First-principles data

TiTaIrNi5 (Pmm2)
functional: DFT (PBEsol)
cell volume V: 97.04 Å³
number of formula units Z: 1

BaLa2O2 (I4/mmm)
functional: SevenNet-0 (machine-learned potential)
cell volume V: 318.1 Å³
number of atoms in the cell: 10

ThOHI (R-3m)
functional: HSE06+D3(BJ)
cell volume V (hexagonal axes, 24 atoms): 450.8 Å³
volume per atom: 18.78 Å³

MgZrCd (P4/nmm)
functional: DFT-LDA
cell volume V (Z = 2): 122.6 Å³

layered perovskite Sr2Nb2O7 (Cmc21)
functional: r2SCAN meta-GGA
cell volume V (44 atoms): 610.7 Å³
volume per atom: 13.88 Å³

InBi (P63mc)
functional: PBEsol+D3(BJ)
cell volume V (Z = 2): 145.0 Å³

BaZnF4 (Cmc21)
functional: r2SCAN meta-GGA
cell volume V (24 atoms): 355.7 Å³

CdBeBr4 (P-42c)
functional: r²SCAN+rVV10
cell volume V (Z = 2): 351.7 Å³

SrCu2GeSe4 (Pmn21)
functional: r²SCAN+rVV10
cell volume V (16 atoms): 388.5 Å³

Hf3TiTa4Si4 (Amm2)
functional: r2SCAN meta-GGA
cell volume V (24 atoms): 418.7 Å³

NaGaGe2O6 (C2/c)
functional: r²SCANh
cell volume V: 452.4 Å³
number of atoms in the cell: 40

InGaAl3Sb5 (Imm2)
functional: PET-OMat-S (machine-learned potential)
cell volume V (20 atoms): 627.3 Å³

LuPt2Si (P63/mmc)
functional: DFT (PBEsol)
cell volume V (8 atoms): 136.6 Å³

UMn (Fd-3m)
functional: r2SCAN meta-GGA
cell volume V: 267.7 Å³
number of formula units Z: 8

Zn4Cd2Te5Se (Cm)
functional: Stillinger-Weber (force field)
cell volume V (Z = 2): 698.6 Å³
volume per atom: 29.11 Å³

TaRhGe (F-43m)
functional: r2SCAN meta-GGA
cell volume V: 209.0 Å³
number of formula units Z: 4

CaTlO6I (P312)
functional: GAM
cell volume V (Z = 1): 132.3 Å³

VAs2O4 (P42/mbc)
functional: r²SCAN+U
cell volume V (28 atoms): 403.8 Å³
volume per atom: 14.42 Å³

HfN2O6F2 (P-3m1)
functional: HSE06+D3
cell volume V (11 atoms): 131.1 Å³
volume per atom: 11.91 Å³

MgAg3Ga3 (R-3)
functional: r2SCAN meta-GGA
cell volume V (hexagonal axes): 802.7 Å³
number of atoms in the cell: 42
volume per atom: 19.11 Å³

MnPO4 (C2/c)
functional: r²SCAN+U+rVV10
cell volume V: 298.6 Å³
number of atoms in the cell: 24

Bi2STeBr2 (P3m1)
functional: rVV10
cell volume V: 198.2 Å³
number of atoms in the cell: 6

Ca2ZnTe3 (Immm)
functional: PET-OMAD-S (machine-learned potential)
cell volume V (12 atoms): 341.3 Å³

In2SeS (R3m)
functional: PBE+D3(BJ)
cell volume V (hexagonal axes): 333.4 Å³
number of formula units Z: 3

Rb2Tl3InCr6O24 (Cm)
functional: r²SCAN+rVV10
cell volume V: 1161 Å³
number of atoms in the cell: 72

Zr3SnSi (Cmmm)
functional: MACE-MPA-0 (machine-learned potential)
cell volume V: 416.5 Å³
number of atoms in the cell: 20

wurtzite BeO
functional: PET-MAD-S 1.6+D3(BJ) (machine-learned potential)
cell volume V (4 atoms): 27.07 Å³

HfCoNiSi2 (P4/nmm)
functional: MACE-MPA-0 (machine-learned potential)
cell volume V (10 atoms): 135.7 Å³

In3SbS2 (Pmn21)
functional: r²SCAN+rVV10
cell volume V: 294.5 Å³
number of formula units Z: 2

Ti3Ru3AsP2 (Cm)
functional: r²SCAN+rVV10
cell volume V: 499.7 Å³
number of formula units Z: 4

SnSiGe2 (C2/m)
functional: PET-OMAD-S (machine-learned potential)
cell volume V (16 atoms): 394.6 Å³

RbCaAs (P4/nmm)
functional: r2SCAN meta-GGA
cell volume V: 210.2 Å³
number of atoms in the cell: 6
volume per atom: 35.04 Å³